First-principles data

- Fe3Sn (P63/mmc): LDA magnetic moment per formula unit 6.27 μB
- Mg2Hg3S5 (I-4m2): r2SCAN+rVV10 magnetic moment 0.00 μB/formula unit
- WVO4 (Immm, orthorhombic): LDA+U magnetic moment 0.00 μB/formula unit
- LiCdP (Pnma): HSE06 total magnetic moment 0.00 μB per formula unit
- K2Sb4O11 (C2/m, monoclinic): r2SCAN total magnetic moment per formula unit 0.00 μB
- Yb2ScTaO6 (R3, rhombohedral): r2SCAN total magnetization per formula unit 0.00 μB
- CsCuTeS7 (C2): r2SCAN+rVV10 magnetic moment 0.00 μB/formula unit
- CsRbOs2O8 (C2/m, monoclinic): r2SCAN+rVV10 total magnetic moment per formula unit 2.00 μB
- VNi2Si3 (Fmmm, orthorhombic): LDA total magnetic moment 0.28 μB per formula unit
- LiMg4SbTe3 (R3m, rhombohedral): r2SCAN+rVV10 total spin moment per formula unit 0.00 μB
- Cs4Sb2S5 (C2): r2SCAN+rVV10 total magnetic moment 0.00 μB/formula unit
- TlF (P-43m, cubic): r2SCAN+rVV10 magnetic moment 0.00 μB per formula unit